Simulation summary

crystal & space group & theory & remark & magnetic moment [μB per formula unit] \\
\hline
Ta$_2$Te$_3$ & C2/m & vdW-DF3-opt2 & - & 0.00 \\
Mg$_{30}$CoAlO$_{32}$ & P4/mmm & r2SCAN+U & - & 2.00 \\
CaNi$_3$Se$_4$ & Pmma & DFT (r2SCAN) & - & 0.00 \\
pyrophanite (MnTiO$_3$) & - & LAK & in its own antiferromagnetic order & 0.00 \\
TlAlAs$_2$ & P-4m2 & r2SCAN+rVV10 & - & 0.00 \\
GeSi$_8$As$_7$ & P2/m & DFT (r2SCAN) & - & 0.00 \\
CaCo$_3$Cu$_5$ & Imm2 & DFT (r2SCAN) & - & 5.14 \\
MnZn$_3$ & Pm-3m & RPBE & other calculations of this phase find no net moment & 1.97 \\
HgMnAl$_4$Se$_8$ & F-43m & DFT (PBE) & not the ground state & 5.00 \\
BaSrCaP$_2$ & P2$_1$/m & r2SCANh & - & 0.00 \\
Li$_4$Ni$_2$Fe$_3$CrO$_{10}$ & P-1 & r2SCAN+U & the magnetic order is undecided & 22.0 \\
Cs2Cu2Br5 & C2/m & r2SCAN+rVV10 & - & 0.00 \\
Y3CoAl3Si2 & P-62m & DFT (r2SCAN) & - & 0.00 \\
CuCrHfSe$_4$ & P2/m & DFT (PBE) & another spin order may be lower & 2.98 \\
Al$_2$Te$_5$ & I4/m & r2SCAN+rVV10 & - & 0.00 \\
LuYSbS & R3m & rev-vdW-DF2 & - & 0.00 \\
W$_8$Se$_{11}$S$_{14}$ & P-3 & r2SCAN+rVV10 & - & 0.00 \\
Cu2Co3Ni3 & P-4m2 & MS2 & another spin order may be lower & 7.38 \\
Li$_2$I$_3$ & C2/m & r2SCAN+D4 & - & 0.00 \\
Mn$_3$Fe$_2$ & P4/mmm & DFT (LDA) & another spin order may be lower & 6.63 \\
GdZrNi$_2$As$_2$ & P-3m1 & DFT (r2SCAN) & - & 7.33 \\
CaSn3F12 & C2/m & DFT (r2SCAN) & - & 0.00 \\
Mg$_7$Be$_{15}$In$_2$Te$_{24}$ & P1 & HSEsol & - & 0.00 \\
Ba3Sr3CuSb2 & P-62m & revTPSS & - & 0.00 \\
Ti$_5$Rh$_6$In & P-3m1 & r2SCAN+rVV10 & - & 0.00 \\
Ba$_3$HfIr$_2$O$_9$ & P6$_3$/mmc & DFT (r2SCAN) & - & 0.00 \\
TaCr$_2$C$_2$ & Cmcm & DFT (r2SCAN) & - & 0.00 \\
CoIrCuAl & I-4m2 & WC & another spin order may be lower & 1.62 \\
Li2PrBO4 & I-42m & DFT (r2SCAN) & 4f moments left out & 0.00 \\
Pb$_3$ZrTi$_2$O$_9$ & Pmm2 & DFT (r2SCAN) & - & 0.00 \\
YFe$_5$B$_2$ & P4/mmm & DFT (r2SCAN) & the magnetic order is undecided & 2.60 \\
Ba$_2$MnSeO$_6$ & P4/mmm & DFT (PBEsol) & not the ground state & 3.19 \\